{"formula": "K2HfSeS2", "sg": "Cmcm", "xc": "r²SCAN", "r2SCAN E_g w/o SOC [eV]": 1.87}
{"formula": "triclinic BaSi7P10", "sg": "P1, no. 1", "xc": "DD-r2SCANH with spin-orbit coupling", "minimum direct energy gap less the fundamental gap with the dielectric-dependent hybrid DD-r²SCANH [eV]": 0.10}